With r2SCAN+rVV10, we obtain for defect chalcopyrite CdGa2Se4 (at 600 K) a lattice thermal conductivity of 2.2 W/(m K), a kL (no isotope scattering) of 2.2 W/(m K), a κ_lat (grain size 100 nm) of 1.5 W/(m K), a lattice thermal diffusivity αL of 1.4 mm²/s, an isochoric heat capacity per unit volume of 1.60 MJ/(m³ K) and a heat-capacity-weighted mean anharmonic linewidth relative to frequency (%) of 2.3.
With r2SCAN meta-GGA, we obtain for SrPdF4 [I4/mcm] (remark: without LO-TO splitting) a top zone-centre optical mode of 511 1/cm.
With HSEsol, we obtain for Cu3As2O8 [#2] (remark: not the ground state) a calculated band-gap energy of 3.23 eV.
Calculations on Cd6LaSc [P4/mmm] (-1.6% biaxial strain in the (001) plane) with DFT (PBEsol) yield a calculated band-gap energy of 0.00 eV.